DFT results

| Crystal | Symmetry | Case | Method | Remark | Result | measured |
|---|---|---|---|---|---|---|
| SnMgTb | I4/mmm | - | r²SCAN | - | elastic modulus c11 114 GPa; elastic modulus c12 53.3 GPa; elastic modulus c13 22.0 GPa; elastic modulus c33 135 GPa; elastic modulus c44 32.9 GPa; elastic modulus c66 71.6 GPa | - |
| Ga3Pt4TiCa2 | P-4m2 | - | r²SCAN | - | modulus of rigidity 38.1 GPa; tensile modulus 103 GPa; Poisson's ratio (μ) 0.36; ρ 9.93 g/cm^3; B 119 GPa; elastic anisotropy index Aᵁ 0.86 | - |
| DyKSiS4 | P21 | - | r²SCAN | 4f levels left out | computed band gap 3.25 eV | - |
| Sr3Te2S(10-12) | P-3m1 | Sr3Te2S termination above Sr3Te2S, from the bulk band edges | r2SCAN+rVV10 | - | surface ionization energy 4.50 eV | - |
| Fd-3m Fe3O4(100) on Fm-3m CrN(100) | - | - | r2SCAN+rVV10 with HSE06 band edges | this method failed a lab check: a barrier's change between two metals on one substrate | Schottky barrier Φ_n 0.793 eV; Schottky barrier Φ_p 0.825 eV | - |
| RuGe | Pm-3m | - | GGA-PBEsol | - | volume per atom 13.5 A^3/atom | - |
| Al2BiSb | I-42d | Mg on Al's site, in the growth that favours it most | r2SCAN+rVV10 with HSE06 band edges | - | defect formation energy with E_F halfway between the VBM and CBM 0.31 eV | - |
| CdLiCsTeSe | C2221 | - | PET-OMat-S (machine-learned potential) | - | Hill-averaged shear modulus G_H 8.06 GPa; Young's modulus (Voigt–Reuss–Hill average) 20.96 GPa; frequency of the highest optical mode at Γ in the computed cell 289.2 cm-1; formation energy referenced to the I-4m2 phases of CsLiCdTe2 and CsLiCdSe2 6.490 meV per atom; isotropic Poisson ratio (VRH) 0.300; longitudinal sound velocity v_l (polycrystalline) 2.461 km/s | - |
| Ir2GaLaBa3O12 | R3m | - | r²SCAN | the magnetic order is undecided | magnetization M 0.00 μB/atom | - |
| HfAg2Cs2Se3S | P1 | - | r²SCAN | - | lowest q = 0 optical phonon frequency ν_opt (minus sign if imaginary) 28.08 cm-1; average high-frequency dielectric constant 4.521; long-wavelength refractive index n_∞ averaged over polarisation directions 2.126 | - |
| Mn3Rh2Te8 | C2/m | - | r2SCAN+rVV10 | - | m(Rh) 0.09 Bohr magnetons | - |
| amorphous Al2SiO5 | - | C on Si's site, mean over sites | r²SCAN | the same calculation in HSE06 failed its lab check; a learned potential made the glass | (+1/0) level relative to the valence band maximum -0.09 eV; (0/-1) level relative to the valence band maximum 4.36 eV; (-1/-2) level relative to the valence band maximum 2.52 eV; (0/-2) level relative to the valence band maximum 3.44 eV | - |
| a-As–Se–S (37 at.% As, 24 at.% Se and 39 at.% S) | - | - | r2SCAN+rVV10 | a learned potential made the glass | harmonic specific heat at 100 K 0.257 J/g·K; harmonic specific heat at 150 K 0.320 J/g·K; harmonic specific heat at 200 K 0.355 J/g·K; harmonic specific heat at 250 K 0.375 J/g·K; harmonic specific heat at room temperature 0.388 J/g·K; harmonic specific heat at 400 K 0.402 J/g·K | - |
| RhAuCl4 | C2/c | - | r2SCAN+rVV10 | - | convex hull distance ΔE_hull 70 meV per atom; E_coh 3.14 eV atom⁻¹; ρ 4.56 g/cm^3; formation energy with SOC -0.651 eV atom⁻¹ | - |
| CoNiLa2O6 | R-3 | - | r2SCAN+U and HSE06 | - | ε(0) 24.6 | - |
| Cu2SmLiP2 | P-3m1 | - | r²SCAN | - | a-axis resistivity at room temperature 35 μΩ·cm; ρ_c(300 K) 32 μΩ·cm | - |
| Rh6SiB3 | P21/m | - | r²SCAN | - | reflectance (λ = 450 nm) 41 %; reflectance (λ = 550 nm) 46 %; reflectance (λ = 633 nm) 53 %; reflectance (λ = 650 nm) 54 % | - |
| Bi3Dy5 | Pnma | - | r2SCAN+rVV10 | 4f levels left out | computed band gap 0.00 eV | - |
| CdLiCsO2 | C2/m | - | r²SCAN | - | lowest q = 0 optical phonon frequency ν_opt (minus sign if imaginary) 28.67 cm-1 | - |
| Zr2HfS2TeSe3 | Cm | - | HSE06+D3(BJ) | doubtful: it includes the strain energy of another functional's geometry | formation energy referenced to the Cm phases of HfZr2S2Se4 and HfZr2S2Te4 5.004 meV per atom | - |
| Ag3PtMg4 | P4/mmm | - | r²SCAN | - | interband ε_2 at 3 eV 5.2; interband ε_2 at 5 eV 3.7 | - |
| SiS2 | I212121 | - | r²SCAN | - | modulus of rigidity 22.4 GPa; tensile modulus 55.6 GPa; Poisson's ratio (μ) 0.24; ρ 2.37 g/cm^3; B 30.8 GPa; elastic anisotropy index Aᵁ 4.0 | SiS2 (orthorhombic, Ibam): density = 2.04 g/cm³ |
| SnTl2CaSe4 | I-42m | - | BEEF-vdW | - | electron effective mass 0.59 m_e | - |
| SnPd9Zr2 | P4/mmm | - | r²SCAN | - | volume per atom 16.0 A^3/atom | - |
| MoSmO4Cl | C2/m | - | r²SCAN | - | ΔH_f -2.74 eV atom⁻¹ | - |
| SnCaF6 | R-3 | H interstitial | DD-RSH-CAM | - | (+1/-1) level relative to the valence band maximum 9.90 eV; (+1/-1) level's depth below the conduction band minimum 3.33 eV | - |
| AlSnGaNi2 | Cm | - | SevenNet-l3i5 (machine-learned potential) | - | configurational energy (P2/m ordering taken as zero) -4.230 meV per atom | - |
| SnPbTlBr6 | P-31c | - | r2SCAN+rVV10 | - | volume per atom 36.6 A^3/atom | - |
| RbMnNpO6 | P312 | - | r2SCAN+U | - | main component V_zz of the EFG tensor at Rb -6.39 ×10²¹ V/m²; electric field gradient asymmetry η at the rubidium nucleus 0.00; absolute value of eQV_zz/h at the rubidium nucleus 20.6 MHz; highest pure quadrupole resonance frequency of rubidium 10.3 MHz; main component V_zz of the EFG tensor at Mn -0.34 ×10²¹ V/m²; electric field gradient asymmetry η at the manganese nucleus 0.00 | - |
| TaAgK2S4 | Fddd | conduction electrons | r2SCAN with spin–orbit coupling | - | thermopower S with 1e+18 carriers/cm³ at 600 K -730 μV K⁻¹; thermopower S with 1e+19 carriers/cm³ at 600 K -532 μV K⁻¹; thermopower S with 1e+20 carriers/cm³ at 600 K -335 μV K⁻¹; thermopower S with 1e+21 carriers/cm³ at 600 K -143 μV K⁻¹ | - |
| NiRh(100) | I41/amd | 5.4 Å thick film | HSEsol | - | N(E) within ~0.2 eV of E_F 0.340 states/eV per atom; degree of spin polarisation around E_F -44.30 %; largest single-site spin moment (m_max) 1.188 Bohr magnetons | - |
| V2Si4O11 | P-1 | - | r2SCAN+U and HSE06 | - | ε(0) 7.5 | - |